Computed values

With HSE06, we obtain for potassium thiotellurite (space group P2₁/c) a theoretical band gap of 3.24 eV.